First-principles data

We ran HSE06 on monoclinic Au<sub>2</sub>ScYO<sub>6</sub> in P2/m and found that its calculated lowest direct bandgap is 1.903 eV. We ran HLE17 on tetragonal Bi<sub>2</sub>LaO<sub>4</sub>I in P4/mmm and found that its calculated lowest direct bandgap is 2.234 eV. We ran HSE06 on cubic RhLaTe in F-43m and found that its calculated lowest direct bandgap is 1.516 eV. When rhombohedral NbCu<sub>3</sub>Se<sub>3</sub>Te in R3m is calculated with HSE06, the calculated lowest direct bandgap is 2.519 eV. When B2NP in P-4m2 (at 6 GPa) is calculated with LDA (VWN), the calculated lowest direct bandgap is 0.427 eV. We ran r2SCAN on tetragonal GeSi<sub>7</sub> in P-4m2 (-4.5% uniaxial strain along [001]) (remark: doubtful: the gap is so narrow that the bands may be crossed or inverted) and found that its calculated lowest direct bandgap is 0.258 eV. When rhombohedral ZnHg<sub>2</sub>SnTe<sub>4</sub> in R3m is calculated with HSE06, the calculated lowest direct bandgap is 1.075 eV. We ran HISS on Ca2Ge4Se3S3 in P2/m (on the lattice of Ca2Sn4Se3S3) and found that its calculated lowest direct bandgap is 1.266 eV and its direction-averaged hole mass m<sub>h</sub> (harmonic mean) is 0.266 mₑ. When monoclinic Sb<sub>2</sub>Se<sub>3</sub> in P2<sub>1</sub>/m is calculated with optB88-vdW, the calculated lowest direct bandgap is 0.341 eV. Measurements on Sb2Se3 (orthorhombic, Pnma) find a smallest direct gap of 1.17 eV (298 K). We ran HSE06 on Al2PAs in Pmn21 (+2.4% uniaxial strain along [010]) and found that its calculated lowest direct bandgap is 2.394 eV and its direction-averaged hole mass m<sub>h</sub> (harmonic mean) is 0.379 mₑ. We ran LC-ωPBE on trigonal Al<sub>6</sub>P<sub>3</sub>AsSb<sub>2</sub> in P3m1 (+1% uniaxial strain along [0001]) and found that its calculated lowest direct bandgap is 5.429 eV. When hexagonal GaInO<sub>3</sub> (+0.8% biaxial strain in the (11-20) plane) is calculated with optPBE-vdW, the calculated lowest direct bandgap is 1.469 eV. When unstrained GaInO3 (β-Ga2O3 type, C2/m) is measured, the band gap is 3.3 eV (approximate). When Ga4Al3PAs6 in R3m (on the lattice of In4Al3PAs6) is calculated with r2SCAN, the calculated lowest direct bandgap is 0.543 eV. We ran HSE06 on tetragonal Ag<sub>2</sub>Cs<sub>3</sub>Cl<sub>2</sub>Br<sub>3</sub> in I4/mmm (+2% uniaxial strain along [110], other dimensions held) and found that its calculated lowest direct bandgap is 3.870 eV.